DFT results

## GeHgSb2 [I-42d]
r2SCAN+rVV10 results
elongation of the equilibrium crystal habit: 1.01
flatness of the equilibrium crystal shape: 1
percentage of total facet area from the dominant form in the equilibrium morphology: 23 %
Wulff-shape surface energy Σγ_hkl A_hkl/ΣA_hkl: 0.521 J m⁻²
formation energy of a 5-nanometer particle: 0.221 eV atom⁻¹
equilibrium crystal shape (ECS) sphericity Ψ: 0.98

## plattnerite (plumbic oxide)
r2SCAN meta-GGA results
elongation of the equilibrium crystal habit: 1.16
flatness of the equilibrium crystal shape: 1
percentage of total facet area from the dominant form in the equilibrium morphology: 40 %
Wulff-shape surface energy Σγ_hkl A_hkl/ΣA_hkl: 0.916 J m⁻²
formation energy of a 5-nanometer particle: -0.860 eV atom⁻¹
equilibrium crystal shape (ECS) sphericity Ψ: 0.93

## ordered Ga0.5Al1.5O3 [P-1]
r2SCAN meta-GGA results
elongation of the equilibrium crystal habit: 1.4
flatness of the equilibrium crystal shape: 1.33
percentage of total facet area from the dominant form in the equilibrium morphology: 42 %
Wulff-shape surface energy Σγ_hkl A_hkl/ΣA_hkl: 1.108 J m⁻²
formation energy of a 5-nanometer particle: -2.894 eV atom⁻¹
equilibrium crystal shape (ECS) sphericity Ψ: 0.82

## AsRuTe [P21/c]
r2SCAN+rVV10 results
elongation of the equilibrium crystal habit: 1.01
flatness of the equilibrium crystal shape: 1.184
percentage of total facet area from the dominant form in the equilibrium morphology: 28 %
Wulff-shape surface energy Σγ_hkl A_hkl/ΣA_hkl: 1.36 J m⁻²
formation energy of a 5-nanometer particle: -0.272 eV atom⁻¹
equilibrium crystal shape (ECS) sphericity Ψ: 0.92

## Ca2Ga3Si [Pmm2]
r2SCAN+rVV10 results
elongation of the equilibrium crystal habit: 1.02
flatness of the equilibrium crystal shape: 1.07
Wulff-shape surface energy Σγ_hkl A_hkl/ΣA_hkl: 1.07 J m⁻²
formation energy of a 5-nanometer particle: -0.394 eV atom⁻¹
equilibrium crystal shape (ECS) sphericity Ψ: 0.94

## Y2PS [R-3m]
r2SCAN+rVV10 results
elongation of the equilibrium crystal habit: 1
flatness of the equilibrium crystal shape: 1
percentage of total facet area from the dominant form in the equilibrium morphology: 100 %
Wulff-shape surface energy Σγ_hkl A_hkl/ΣA_hkl: 0.94 J m⁻²
formation energy of a 5-nanometer particle: -1.978 eV atom⁻¹
equilibrium crystal shape (ECS) sphericity Ψ: 0.81